Simulation summary

Task: estimate the r²SCAN+rVV10 result for monoclinic BiY3Se6 (P2_1/m).
Answer: bismuth electric field gradient (Vzz) -11.6 ×10²¹ V/m², Bi quadrupolar asymmetry parameter ηQ 0.20, magnitude of e²qQ/h at the Bi site 119 MHz and highest Bi NQR frequency 19.7 MHz

Task: estimate the EAM (force field) result for tetragonal Cu2PtFe (P4mm).
Answer: lowest zone-center optical phonon frequency (negative if imaginary) 99.95 cm⁻¹

Q: What does r²SCAN with spin–orbit coupling give for cubic InPdCoZr (F-43m)?
A: The MAE density is -0.069 MJ/m³ and the magnetic anisotropy ΔE is -0.029 meV per magnetic atom.

Task: estimate the PBEsol result for a (10-11)-oriented surface of rhombohedral HfMgO3 (R-3) (8.7 Å thick).
Answer: surface electron affinity χ 2.73 eV

Q: What does DD-RSH-CAM give for AlPO4 (P21)?
A: The calculated Eg^dir − Eg (DD-RSH-CAM) is 0.00 eV.

Task: estimate the PBEsol result for monoclinic AuPd3Sc4 (Pm).
Answer: formation enthalpy -0.86 eV/atom

Task: estimate the r2SCAN result for orthorhombic CuLa4N (Pmmn).
Answer: magnitude of e²qQ/h at the N site 0.808 MHz and highest N NQR frequency 0.675 MHz

Task: estimate the r²SCAN+D3(BJ) result for monoclinic ZrICl (C2/m).
Answer: cell volume per atom 27.0 Å³/atom

Q: What does r2SCAN give for hexagonal Al3PtHf3Si2 (P-62m) (remark: metallic, and in good metals electrons carry most of the heat)?
A: The carrier thermal conductivity LσT at 300 K calculated with PBEsol is 5.4 W/m-K, the Pugh's ratio B/G is 2.59, the longitudinal acoustic velocity is 4.83 km s⁻¹, the transverse speed of sound is 2.44 km s⁻¹, the vm is 2.73 km s⁻¹, the T_Debye is 319 K and the minimum phonon thermal conductivity is 0.83 W/m-K.

Q: What does PET-OMat-S (machine-learned potential) give for Cs2Mg2SbBi (P4mm)?
A: The lowest zone-center optical phonon frequency (negative if imaginary) is 48.99 cm⁻¹, the average κL at 300 K is 1.445 W/m-K, the lattice contribution to the thermal conductivity normal to the c axis at 300 K is 1.915 W/m-K, the lattice contribution to the c-axis thermal conductivity at 300 K is 0.506 W/m-K and the orientation-averaged phonon thermal conductivity at 300 K for isotopically pure material is 1.457 W/m-K.

Q: What does r2SCAN give for K2La(NO3)5·2H2O (Fdd2)?
A: The F_vib(50 K) is 126 meV atom⁻¹, the F_vib(100 K) is 123 meV atom⁻¹, the F_vib(200 K) is 112 meV atom⁻¹, the F_vib(298 K) is 94 meV atom⁻¹, the F_vib(600 K) is 10 meV atom⁻¹ and the F_vib(1000 K) is -148 meV atom⁻¹.

Task: estimate the r2SCAN result for orthorhombic In8Mg3Ca3 (Immm).
Answer: reflectivity for light of wavelength 450 nm 70 %, reflectivity for light of wavelength 550 nm 68 %, reflectivity for light of wavelength 633 nm 66 % and reflectivity for light of wavelength 650 nm 65 %